Crystal, Symmetry, System, Functional, Remark, ΔE_sub [eV]
AlB2-type hafnium diboride, P6/mmm, "substitutional Zr on the Hf site (Zr_Hf), 1 in 8", r2SCAN, -, 0.0
Au2AgSn, P4/mmm, "Pd substituting for Ag, 1 in 8", PBEsol, -, -0.5
TiGeO4, P2_12_12, "substitutional Sb on the Ge site (Sb_Ge), 1 in 8", r2SCAN, -, 1.6
Nb3S4, P6_3/m, "substitutional Te on the S site (Te_S) (6-fold site), 1 in 16", BEEF-vdW, doubtful: it includes the strain energy of another functional's geometry, 2.5
Ti2Ir2Au, P4/mbm, "substitutional Pt on the Ir site (Pt_Ir), 1 in 12", LDA, doubtful: it includes the strain energy of another functional's geometry, -0.4
InAl5P4Sb2, P3m1, "substitutional Se on the Sb site (Se_Sb) (next to 1 Al and 3 In), 1 in 6", PBEsol, -, -1.0
MgInAlSe4, I-4, "substitutional Si on the Al site (Si_Al), 1 in 8", PBEsol, -, 2.3
Sr2PtH4, I4/mmm, "Rh substituting for Pt, 1 in 5", HSE06, doubtful: it includes the strain energy of another functional's geometry, 1.6